1. CaGeSe2 [Pmn21, No. 31], temperature: 300 K: r2SCAN+rVV10 median speed of heat-carrying phonons along the highest-κ direction 1.7 km s⁻¹, median lifetime of heat-carrying phonons along the direction of highest thermal conductivity 1.7 ps
2. ZnAs [P-1, No. 2], temperature: 300 K: r2SCAN median speed of heat-carrying phonons along the highest-κ direction 1.8 km s⁻¹, median lifetime of heat-carrying phonons along the direction of highest thermal conductivity 11 ps
3. Mg3PdO2(BO3)2 [C2/m, No. 12], temperature: 300 K: r2SCAN median group speed of heat-carrying modes in the direction of poorest heat conduction 3.2 km s⁻¹, median phonon lifetime (heat-carrying modes, minimum-κ direction) 21 ps
4. SrGa2Te2Se2 [Cccm, No. 66], temperature: 600 K: r2SCAN+rVV10 median group speed of heat-carrying modes in the direction of poorest heat conduction 1.3 km s⁻¹, median phonon lifetime (heat-carrying modes, minimum-κ direction) 5.2 ps
5. In2Te2S [Imm2, No. 44], temperature: 300 K: r2SCAN+rVV10 median speed of heat-carrying phonons along the highest-κ direction 1.3 km s⁻¹, median lifetime of heat-carrying phonons along the direction of highest thermal conductivity 19 ps
6. AuSbTe [C2/c, No. 15], temperature: 600 K: r2SCAN+rVV10 median group speed of heat-carrying modes in the direction of poorest heat conduction 0.84 km s⁻¹, median phonon lifetime (heat-carrying modes, minimum-κ direction) 10 ps
7. YMgCuP2 [P3m1, No. 156], temperature: 300 K: r2SCAN median group speed of heat-carrying modes in the direction of poorest heat conduction 2.0 km s⁻¹, median phonon lifetime (heat-carrying modes, minimum-κ direction) 5.6 ps
8. Sr2(SO3)(SO4) [Cm], at 300 K: r2SCAN median velocity of the phonons responsible for heat conduction 2.5 km s⁻¹
9. Zr(C2O4)(OH)2 [C2/c, No. 15], temperature: 300 K: r2SCAN median group speed of heat-carrying modes in the direction of poorest heat conduction 1.8 km s⁻¹
10. BaB2S6 [Cmce, No. 64], temperature: 300 K: r2SCAN median group speed of heat-carrying modes in the direction of poorest heat conduction 1.5 km s⁻¹, median phonon lifetime (heat-carrying modes, minimum-κ direction) 22 ps
11. BaPt(PO4)2 [C2/m], at 300 K: r2SCAN median group speed of heat-carrying modes in the direction of poorest heat conduction 1.6 km s⁻¹
12. YAlSe3 [Cmc21, No. 36], temperature: 600 K: r2SCAN+rVV10 median group speed of heat-carrying modes in the direction of poorest heat conduction 1.1 km s⁻¹, median phonon lifetime (heat-carrying modes, minimum-κ direction) 26 ps
13. ordered W0.5Mo0.5S2 [P-3m1, No. 164], temperature: 600 K: r2SCAN+rVV10 median group speed of heat-carrying modes in the direction of poorest heat conduction 1.5 km s⁻¹, median phonon lifetime (heat-carrying modes, minimum-κ direction) 67 ps
14. Rb2PdP2 [Cmcm], at 300 K: r2SCAN+rVV10 median speed of heat-carrying phonons along the highest-κ direction 1.3 km s⁻¹, median lifetime of heat-carrying phonons along the direction of highest thermal conductivity 4.6 ps
15. Sm2O2Te [I4/mmm, No. 139], temperature: 600 K: r2SCAN median speed of heat-carrying phonons along the highest-κ direction 1.9 km s⁻¹, median lifetime of heat-carrying phonons along the direction of highest thermal conductivity 1.8 ps
16. YMoN3 [Ama2, No. 40], temperature: 300 K: r2SCAN median group speed of heat-carrying modes in the direction of poorest heat conduction 2.5 km s⁻¹, median phonon lifetime (heat-carrying modes, minimum-κ direction) 11 ps
17. MAX-phase Zr2InN, temperature: 300 K: r2SCAN median speed of heat-carrying phonons along the highest-κ direction 1.7 km s⁻¹, median lifetime of heat-carrying phonons along the direction of highest thermal conductivity 11 ps
18. strontianite (SrCO3) [Pnma], at 600 K: r2SCAN median velocity of the phonons responsible for heat conduction 2.7 km s⁻¹
19. AuAsO2 [C2, No. 5], temperature: 300 K: r2SCAN+rVV10 median speed of heat-carrying phonons along the highest-κ direction 1.5 km s⁻¹, median lifetime of heat-carrying phonons along the direction of highest thermal conductivity 10 ps
20. ZrSeS [P3m1, No. 156], temperature: 600 K: r2SCAN+rVV10 median group speed of heat-carrying modes in the direction of poorest heat conduction 1.7 km s⁻¹, median phonon lifetime (heat-carrying modes, minimum-κ direction) 36 ps
21. K3B6O10Cl [R3m, No. 160], temperature: 600 K: r2SCAN median velocity of the phonons responsible for heat conduction 2.3 km s⁻¹
22. Cs2CoS2 [Ibam, No. 72], temperature: 300 K: r2SCAN+rVV10 median speed of heat-carrying phonons along the highest-κ direction 1.5 km s⁻¹, median lifetime of heat-carrying phonons along the direction of highest thermal conductivity 5.9 ps
23. La4N2S3 [Pnnm, No. 58], temperature: 600 K: r2SCAN median group speed of heat-carrying modes in the direction of poorest heat conduction 1.4 km s⁻¹, median phonon lifetime (heat-carrying modes, minimum-κ direction) 5.1 ps
24. La2MnAgAs2O2 [P-4m2, No. 115], temperature: 600 K: r2SCAN median group speed of heat-carrying modes in the direction of poorest heat conduction 2.1 km s⁻¹, median phonon lifetime (heat-carrying modes, minimum-κ direction) 16 ps
25. alpha-Ta2C, temperature: 600 K: r2SCAN median group speed of heat-carrying modes in the direction of poorest heat conduction 1.4 km s⁻¹, median phonon lifetime (heat-carrying modes, minimum-κ direction) 50 ps
26. BiGaO3 [Pmc21, No. 26], temperature: 300 K: r2SCAN median speed of heat-carrying phonons along the highest-κ direction 2.2 km s⁻¹, median lifetime of heat-carrying phonons along the direction of highest thermal conductivity 5.9 ps
27. Sr2YGaS5 [Cmc21, No. 36], temperature: 600 K: r2SCAN median speed of heat-carrying phonons along the highest-κ direction 1.7 km s⁻¹, median lifetime of heat-carrying phonons along the direction of highest thermal conductivity 2.8 ps
28. SnSeS [P63mc], at 300 K: r2SCAN+rVV10 median speed of heat-carrying phonons along the highest-κ direction 2.2 km s⁻¹, median lifetime of heat-carrying phonons along the direction of highest thermal conductivity 12 ps
29. SrTb2O4 [Pnma, No. 62], temperature: 300 K: r2SCAN median speed of heat-carrying phonons along the highest-κ direction 2.0 km s⁻¹, median lifetime of heat-carrying phonons along the direction of highest thermal conductivity 4.9 ps